## tetragonal LaAgMo₂O₈ (space group I4̄)
HSE06 results
calculated smallest direct gap: 4.07 eV
calculated fundamental gap including spin–orbit effects: 3.87 eV
calculated E_g^dir (with SOC): 3.91 eV

## Be2Sn2As3P (space group C2), O on As's site, site 4c at 0.25 0.74 0.7, in the growth that favours it most
r2SCAN with HSE06 band edges results
remark: further charges may be stable
formation energy with the Fermi level at midgap: 3.17 eV

## Ba2Zn2Al (space group C2/m), (010) surface, 9.9 Å film
optB88-vdW results
remark: doubtful: it includes the strain energy of another functional's geometry
E_surf: 0.89 J m⁻²

## Li4Be3(PO4)3Cl (space group P-43n)
r2SCAN shifted to the HSE06 gap results
static index of refraction (electronic only): 1.55
high-frequency dielectric constant: 2.41
refractive index n (λ = 589 nm): 1.56
Abbe number V_d: 85
direct-transition absorption onset at α = 1 × 10⁴ cm⁻¹: 8.35 eV
calculated energy difference ΔE (absorption onset minus band gap): 0.18 eV

## cubic TaFeOsGa (space group F4̄3m)
HSE06 results
calculated bandgap: 1.13 eV

## monoclinic MgZn₂TeO₆ (space group C2/c), 600 K
r2SCAN results
phonon thermal conductivity in the a direction inside one 100 nm grain: 1.9 W/m·K
lattice thermal conductivity along the b axis within a single 100 nm grain: 1.9 W/m·K
single-grain lattice thermal conductivity κ_l (c axis, 100 nm grain): 1.5 W/m·K

## triclinic CaCr₂(P₂O₇)₂ (space group P1)
HSE06 results
calculated smallest direct gap: 4.42 eV

## I-42d MgGeP2(101) on I-42d AgGaS2(101), fit 3
r2SCAN+rVV10 with HSE06 band edges results
remark: this method missed its lab check
valence-band edge of MgGeP₂ above that of AgGaS₂: -0.07 eV
conduction-band edge of MgGeP₂ above that of AgGaS₂: -0.25 eV

## a-Ge–Sb–Se (43 at.% Ge, 25 at.% Sb and 32 at.% Se)
r2SCAN+rVV10 results
remark: a learned potential made the glass
material density: 5.245 g/cc
tensile modulus: 38.438 GPa
mean coordination: 3.137
mean bond length: 2.573 angstrom
formation energy relative to the pure elements: -0.013 eV/atom

## SrPt3Zn2 (space group P6/mmm)
r2SCAN results
400–700 nm absorption cross section per volume of a sphere in water in the small-particle limit: 18 μm²/μm³
700–1350 nm absorption cross section per volume of a sphere in water in the small-particle limit: 5.2 μm²/μm³

## Sr3Zn2Ga (space group P4/mmm)
r2SCAN results
modulus of elasticity in shear: 21.5 GPa
tensile modulus: 52.1 GPa
Poisson's ratio σ: 0.21
D_calc: 4.38 g/cc
B: 30.0 GPa
elastic anisotropy index Aᵁ: 0.26

## tetragonal ZrTa₂Al₄ (space group I4/mmm)
PBEsol with spin–orbit coupling results
electron–phonon coupling constant λ: 0.14
share of the total EPC constant due to the three lowest-frequency phonon branches: 28 %
superconducting critical temperature T_c: 0.00 K
anisotropic superconducting transition temperature: 0.00 K
renormalized Sommerfeld coefficient γ_0(1 + λ_ep): 3.8 mJ/(K² mol of formula units)
D(E_F) including both spins: 0.20 per eV per atom

## triclinic C₂₂H₁₀Cl₄N₂ (space group P1̄)
PBEsol+D3(BJ) results
m_e*: 2.56 m_e

## Ni3Ge2O5(OH)4 (space group P31m)
r2SCAN+U+rVV10 results
single-crystal elastic constant C11: 157 GPa
single-crystal elastic constant C12: 50.0 GPa
single-crystal elastic constant C13: 26.2 GPa
single-crystal elastic constant C33: 114 GPa
single-crystal elastic constant C44: 9.3 GPa
single-crystal elastic constant C15: -1.2 GPa

## orthorhombic ScRu₅Ga₆ (space group Immm)
r2SCAN results
average interband dielectric loss factor ε″ over the 800–2500 nm band: 33

## hexagonal U₂Fe₁₂P₇ (space group P6̄)
r2SCAN results
cell volume per atom: 12.1 Å³ per atom

## Nb₂C(201)/Cu(110) interface, lattice match 4
r2SCAN+rVV10 results
work of separation: 3.70 J m⁻²
shortest interatomic distance across the interface: 1.96 angstrom
contact potential across the interface: -0.712 eV

## rhombohedral MnTeO₂ (space group R3̄m)
r2SCAN+U results
electron occupation of the 3d subshell per manganese atom: 5.1
normalized first moment of the occupied Mn 3d projected density of states about E_F: -3.04 eV
electron occupation of the 5s subshell per tellurium atom: 1.7
normalized first moment of the occupied Te 5s projected density of states about E_F: -10.57 eV
electron occupation of the 5p subshell per tellurium atom: 2.9
normalized first moment of the occupied Te 5p projected density of states about E_F: -4.21 eV

## monoclinic Nb₂W₂Mo₃ (space group C2/m)
r2SCAN results
ħω_p: 6.77 eV
Fermi-surface rms average of v_F: 7.89 ×10⁵ m/s
λ × ρ_0: 9.07 ×10⁻¹⁶ Ω m²
minimum plasma energy ħω_p: 6.41 eV
ω_p,max: 7.16 eV
resistivity–mean free path product along the best axis: 8.29 ×10⁻¹⁶ Ω m²

## monoclinic Al₂Te₅ (space group C2/m)
r2SCAN+rVV10 results
ΔE_hull: 0.0 meV atom⁻¹
cohesive energy per atom: 3.24 eV/atom
D_calc: 5.05 g/cc
heat of formation with spin-orbit effects included: -0.375 eV/atom

## InSbSe (space group Cm), holes
r2SCAN with spin–orbit coupling results
thermopower at 900 K for a doping level of 1e+18 cm⁻³: 658 μV/K
thermopower at 900 K for a doping level of 1e+19 cm⁻³: 466 μV/K
thermopower at 900 K for a doping level of 1e+20 cm⁻³: 273 μV/K
thermopower at 900 K for a doping level of 1e+21 cm⁻³: 108 μV/K

## rhombohedral ordered Ba₀.₅Sr₀.₅InCl₃ (space group R3)
r2SCAN+rVV10 results
electron effective mass in the ab plane: 1.6 m_e
electron effective mass along c: 0.93 m_e

## Ra3HgGe2O8 (space group P-3m1)
r2SCAN shifted to the HSE06 gap results
index of refraction at 589 nm for light polarized perpendicular to the c-axis: 1.96
RI at 589 nm (along c): 2.04

## tetragonal ScZrRh₂ (space group P4/mmm), Sc-site W, substitution level 1/8
rev-vdW-DF2 results
DOS near E_F (about ±0.4 eV): 0.692 states/eV per atom

## orthorhombic MgSeO₄ (space group Cmcm)
r2SCAN results
phonon cutoff frequency: 993 1/cm
highest LO phonon frequency at Γ: 993 1/cm
average phonon frequency: 424 1/cm
Debye temperature Θ_D based on the mean phonon frequency ⟨ω⟩: 814 K
largest gap in the vibrational density of states (VDOS): 236 1/cm
ZPE: 78.9 meV atom⁻¹

## amorphous sodium aluminum silicon magnesium oxide (Al/(Na+Al+Si+Mg) = 0.31, Si/(Na+Al+Si+Mg) = 0.2, Mg/(Na+Al+Si+Mg) = 0.15)
r2SCAN+rVV10 results
remark: a learned potential made the glass
harmonic vibrational heat capacity per unit mass at 100 K: 0.342 J g⁻¹ K⁻¹
harmonic vibrational heat capacity per unit mass at 150 K: 0.517 J g⁻¹ K⁻¹
harmonic vibrational heat capacity per unit mass at 200 K: 0.655 J g⁻¹ K⁻¹
harmonic vibrational heat capacity per unit mass at 250 K: 0.764 J g⁻¹ K⁻¹
harmonic vibrational heat capacity per unit mass at 300 K: 0.849 J g⁻¹ K⁻¹
harmonic vibrational heat capacity per unit mass at 400 K: 0.969 J g⁻¹ K⁻¹

## cubic CsAg₃HfS₄ (space group P4̄3m)
r2SCAN+rVV10 shifted to the HSE06 gap results
static index of refraction (electronic only): 2.14
high-frequency dielectric constant: 4.60
refractive index n (λ = 589 nm): 2.24
direct-transition absorption onset at α = 1 × 10⁴ cm⁻¹: 3.23 eV
calculated energy difference ΔE (absorption onset minus band gap): 0.86 eV
direct-transition absorption onset at α = 10 × 10⁴ cm⁻¹: 4.31 eV

## trigonal Ba₃YFe₂O₈ (space group P3̄m1)
r2SCAN+U results
ħω_p: 0.81 eV
Fermi-surface rms average of v_F: 0.72 ×10⁵ m/s
λ × ρ_0: 57.8 ×10⁻¹⁶ Ω m²
minimum plasma energy ħω_p: 0.75 eV
ω_p,max: 0.84 eV
resistivity–mean free path product along the best axis: 55.4 ×10⁻¹⁶ Ω m²

## orthorhombic La₂Mg₄RhIr (space group Amm2)
r2SCAN results
Fermi-level DOS projected onto La 5d orbitals (per eV per La atom): 1.07
Fermi-level DOS projected onto La 4f orbitals (per eV per La atom): 0.12
Fermi-level DOS projected onto Rh 4d orbitals (per eV per Rh atom): 0.41
Fermi-level DOS projected onto Ir 5d orbitals (per eV per Ir atom): 0.45

## H-type La₂Si₂O₇ (space group P1̄), +1.5% uniaxial strain parallel to [010]
r2SCAN results
calculated bandgap: 5.32 eV

## Sr2Pd2Ge (space group Fdd2)
r2SCAN results
400–700 nm absorption cross section per volume of a sphere in water in the small-particle limit: 24 μm²/μm³
700–1350 nm absorption cross section per volume of a sphere in water in the small-particle limit: 4.5 μm²/μm³

## tetragonal Ba₂ThMoO₆ (space group I4/m)
r2SCAN+U results
ΔE_hull: 51 meV atom⁻¹
D_calc: 7.28 g/cc
heat of formation with spin-orbit effects included: -3.152 eV/atom